Simulation summary

## amorphous As38Ge13Se49
r2SCAN+rVV10 results
remark: a learned potential made the glass
phonon contribution to the entropy at 300 K: 4.83 k_B per atom
zero-point energy per atom: 27.7 meV/atom

## Ag4 Ca2 Sr1 in Immm
r²SCAN results
energy above the convex hull: 10 meV/atom
atomization energy per atom: 2.78 eV/atom
DOS at E_F: 0.44 per eV per atom
Sommerfeld constant without mass enhancement: 7.35 mJ/(mol K²)
mass density: 5.30 g/cm^3

## PtNi3Si2 in P4mm
PBEsol+DMFT results
Sommerfeld coefficient: 2.766 mJ/(mol K²)

## C1 Mo2 in P-3m1
PBEsol+DMFT results
Sommerfeld coefficient: 3.681 mJ/(mol K²)
expt.: C1 Mo2 (alpha-C1 Mo2, orthorhombic, Pbcn): Sommerfeld coefficient 6.81 mJ/(mol K²) (polycrystal, nominal composition Mo0.65C0.35, calorimetry)

## N2 Rh1 Zr4 in I4/mmm
r2SCAN, harmonic results
band-edge frequency ratio f_upper/f_lower of the first phononic bandgap calculated with r2SCAN (1 if no gap exists): 1.83
E_ZPE (r2SCAN): 46.0 meV/atom
vib. entropy (298 K, r2SCAN): 189.7 J/(mol K)

## amorphous Mo44B40N10W6
r²SCAN results
remark: a learned potential made the glass
phonon contribution to the entropy at 300 K: 2.41 k_B per atom
zero-point energy per atom: 67.8 meV/atom

## Al20 Ce1 Cr2 in Fd-3m
r²SCAN results
50 K vibrational entropy: 25 J/(mol K)
100 K vibrational entropy: 133 J/(mol K)
200 K vibrational entropy: 380 J/(mol K)
298 K vibrational entropy: 573 J/(mol K)
600 K vibrational entropy: 948 J/(mol K)
1000 K vibrational entropy: 1235 J/(mol K)

## cubic perovskite LaCuO₃
PBEsol+DMFT results
Sommerfeld coefficient: 3.340 mJ/(mol K²)

## Nb1 Si2 Zr1 in P2₁/c
PET-MAD, harmonic, on a structure that the potential relaxed and DFT didn't results
edge ratio ν_high/ν_low of the lowest-lying vibrational band gap predicted by an ML potential (1 for a gapless spectrum): 1.03
zero-point vibrational energy (ZPVE) from a machine-learning interatomic potential: 44.4 meV/atom
vibrational contribution to the entropy at T = 298 K (ML potential): 100.0 J/(mol K)

## Ag1 Cd2 Ce1 in Fm-3m
r²SCAN results
energy above the convex hull: 65 meV/atom
atomization energy per atom: 2.47 eV/atom
DOS at E_F: 0.46 per eV per atom
Sommerfeld constant without mass enhancement: 4.32 mJ/(mol K²)
mass density: 8.40 g/cm^3

## Al4 Ca2 Ga1 Pd3 in P-4m2
r²SCAN results
energy above the convex hull: 88 meV/atom
atomization energy per atom: 4.06 eV/atom
DOS at E_F: 0.47 per eV per atom
Sommerfeld constant without mass enhancement: 11.0 mJ/(mol K²)
mass density: 5.03 g/cm^3

## Ni2 S1 Se1 in I-4m2
PBEsol+DMFT results
Sommerfeld coefficient: 13.840 mJ/(mol K²)

## rock-salt TiN in Fm-3m
r2SCAN, quasi-harmonic to first order, at constant pressure, with the electrons' part, if any results
r2SCAN isobaric heat capacity at 300 K: 37.8 J/(mol K)
expt.: heat capacity 8.86 cal/(mol K) (298.15 K, low-temperature calorimetry)

## Ba1 I1 In1 O6 in P312
r²SCAN results
heat capacity at 50 K and constant volume: 38.7 J/(mol K)
heat capacity at 100 K and constant volume: 78.3 J/(mol K)
heat capacity at 200 K and constant volume: 135.9 J/(mol K)
heat capacity at 298 K and constant volume: 170.1 J/(mol K)
heat capacity at 600 K and constant volume: 207.9 J/(mol K)
heat capacity at 1000 K and constant volume: 217.8 J/(mol K)

## non-crystalline CoCrZr (atomic ratio Co:Cr:Zr = 61:26:13)
r²SCAN results
remark: a learned potential made the glass
phonon contribution to the entropy at 300 K: 3.75 k_B per atom
zero-point energy per atom: 34.2 meV/atom

## Si1 Sn1 in I2₁2₁2₁
GGA-PBEsol results
lowest optical phonon frequency at Γ (imaginary shown as negative): 54.69 1/cm
average linear thermal expansion coefficient at 300 K: 3.594 ppm/K
Grüneisen parameter at 300 K: 0.478
isobaric heat capacity at 300 K: 44.84 J/(mol K)
entropy S at T = 298.15 K: 63.74 J/(mol K)

## Ga1 Ir2 Ni1 in Fm-3m
r²SCAN results
energy above the convex hull: 31 meV/atom
atomization energy per atom: 5.65 eV/atom
DOS at E_F: 0.74 per eV per atom
Sommerfeld constant without mass enhancement: 6.96 mJ/(mol K²)
mass density: 16.11 g/cm^3
formation energy per atom including spin-orbit coupling: -0.195 eV/atom

## Ag1 Ir3 La2 Sn4 in P-4m2
r²SCAN results
energy above the convex hull: 40 meV/atom
atomization energy per atom: 5.13 eV/atom
DOS at E_F: 0.52 per eV per atom
Sommerfeld constant without mass enhancement: 12.3 mJ/(mol K²)
mass density: 10.58 g/cm^3
formation energy per atom including spin-orbit coupling: -0.604 eV/atom

## Ba1 Cu2 Ge1 in Pmmn
r²SCAN results
energy above the convex hull: 60 meV/atom
atomization energy per atom: 3.73 eV/atom
DOS at E_F: 0.25 per eV per atom
Sommerfeld constant without mass enhancement: 2.32 mJ/(mol K²)
mass density: 6.42 g/cm^3

## Co1 Ni2 Sc4 Zn1 in R-3m
r²SCAN results
energy above the convex hull: 25 meV/atom
atomization energy per atom: 4.35 eV/atom
DOS at E_F: 0.55 per eV per atom
Sommerfeld constant without mass enhancement: 10.40 mJ/(mol K²)
mass density: 5.35 g/cm^3

## B4 Bi1 Mn3 O12 in C2
r2SCAN+U results
heat capacity at 50 K and constant volume: 42 J/(mol K)
heat capacity at 100 K and constant volume: 124 J/(mol K)
heat capacity at 200 K and constant volume: 244 J/(mol K)
heat capacity at 298 K and constant volume: 318 J/(mol K)
heat capacity at 600 K and constant volume: 424 J/(mol K)
heat capacity at 1000 K and constant volume: 468 J/(mol K)

## tetragonal Fe₂B, pressure: 4 GPa
PBEsol+DMFT results
Sommerfeld coefficient: 41.07 mJ/(mol K²)
expt.: Fe2B (I4/mcm) at ambient pressure: Sommerfeld coefficient 10.641 mJ/(mol K²)

## Al1 Cu4 Ti2 W1 in P2₁/m
PBEsol+DMFT results
Sommerfeld coefficient: 13.440 mJ/(mol K²)

## Ac1 As1 O1 Zn1 in P4/nmm
r2SCAN, harmonic, at constant volume results
harmonic heat capacity C_V at 298 K (r2SCAN): 91.6 J/(mol K)